Calculations on VCrNiIr in Pmmm with r2SCAN yield a sizes of spin moments (with spin-orbit coupling, V) of 0.89 μB, a sizes of spin moments (with spin-orbit coupling, Cr) of 2.26 μB and a net spin moment (with spin-orbit coupling) of 1.39 μB per formula unit. Calculations on hole carriers in CdZnTe2 in P-4m2 with r²SCAN + spin-orbit coupling yield a Seebeck coefficient at 900 K (doping 1e+18 per cm³) of 617 μV/K, a Seebeck coefficient at 900 K (doping 1e+19 per cm³) of 421 μV/K, a Seebeck coefficient at 900 K (doping 1e+20 per cm³) of 234 μV/K and a Seebeck coefficient at 900 K (doping 1e+21 per cm³) of 93 μV/K. With PBEsol, we obtain for CdNbPt2 in P4/mmm a lowest optical phonon at the zone centre (negative if imaginary) of 87.24 cm⁻¹. With r2SCAN, we obtain for Nb2PtZn in Pmmm (remark: metallic, and in good metals electrons carry most of the heat) a bulk over shear modulus of 2.50, a longitudinal sound speed of 5.10 km/s, a transverse sound speed of 2.61 km/s, a mean sound speed of 2.92 km/s, a Debye temperature of 345 K and a minimum lattice thermal conductivity of 0.90 W/(m K). Calculations on Hg2TeSe in Pmn21 with r²SCAN+rVV10 yield a density of 8.47 g/cm³, an energy above competing phases of 62 meV/atom and a cohesive energy of 1.82 eV/atom. With r²SCAN with HSE06 band edges, we obtain for P on O's site in Si2ON2 in Cmc21 (in the growth that favours it most) a formation energy with Fermi level at valence band top (charge 0) of 2.63 eV and a formation energy with Fermi level at valence band top (charge -1) of 5.68 eV. With r2SCAN, we obtain for ZnTiSiO5 in Cc a highest polar longitudinal frequency of 1067 cm-1. With r2SCAN, we obtain for ScZrPt2 in Amm2 a field gradient Vzz (Sc) of 1.09 ×10²¹ V/m², a field gradient's asymmetry (Sc) of 0.56, a quadrupole coupling size (Sc) of 5.80 MHz, a highest NQR line (Sc) of 1.20 MHz and a field gradient Vzz (Zr) of -0.45 ×10²¹ V/m².